Ba1 Ca1 Mg1 P2 (space group Cmc21) was studied in r2SCAN+rVV10, where its unit cell volume equals 524.0 Å³ and its number of atoms in the cell equals 20.